Computed values

Calculations on MgTiIr₂ (space group Fm-3m) with PET-OMAD-S (machine-learned potential) yield a volume of the unit cell (16 atoms) of 230.1 Å³ and a volume per atom of 14.38 Å³. With r2SCAN, we obtain for ordered SrCaMg₀.₅Cd₀.₅AsSb (space group Cm) a volume of the unit cell (20 atoms) of 592.0 Å³. With r2SCAN, we obtain for KBrF5 (space group C2/c) a volume of the unit cell of 443.0 Å³ and a number of formula units Z of 4. With PBEsol+D3(BJ), we obtain for CsK₅P₂ (space group P3m1) a volume of the unit cell of 266.2 Å³ and a number of formula units Z of 1. With OFR2, we obtain for rhombohedral Bi2Te3 (space group R-3m) a volume of the unit cell (hexagonal axes) of 522.9 Å³ and a number of atoms in the cell of 15. With r2SCAN, we obtain for Ba₄InReO₈ (space group Cmmm) a volume of the unit cell (28 atoms) of 458.6 Å³. With PBE0, we obtain for FeRhO₃ (space group P6₃/mmc) a volume of the unit cell (10 atoms) of 105.5 Å³. Calculations on In₃BN₃P (space group P3m1) with PBEsol+D3(BJ)-ATM yield a volume of the unit cell (Z = 1) of 115.3 Å³. With r2SCAN, we obtain for Al₂O₃ (space group C2/m) a volume of the unit cell (Z = 8) of 524.8 Å³. With PET-OMat-S (machine-learned potential), we obtain for NbSb (space group P2₁3) a volume of the unit cell of 163.3 Å³ and a number of formula units Z of 4. With r²SCAN+rVV10, we obtain for Li₂CdSnTe₄ (space group Pmn2₁) a volume of the unit cell of 521.4 Å³, a number of formula units Z of 2 and a volume per atom of 32.59 Å³. Calculations on Mg₄La₂PtPd (space group Amm2) with PBEsol yield a volume of the unit cell (16 atoms) of 366.8 Å³. With r²SCAN+D3(BJ), we obtain for CsKGe2Br6 (space group Pm) a volume of the unit cell (10 atoms) of 349.7 Å³ and a volume per atom of 34.97 Å³. Calculations on Cu₂TiN₂ (space group P-3m1) with r²SCAN+SOC yield a volume of the unit cell (Z = 1) of 50.57 Å³ and a volume per atom of 10.11 Å³. With PBEsol, we obtain for spinel CuTi2S4 (space group Fd-3m) a volume of the unit cell of 961.5 Å³ and a number of formula units Z of 8. Calculations on BaAs₂ (space group P2₁/m) with r²SCAN+rVV10 yield a volume of the unit cell (Z = 2) of 172.7 Å³.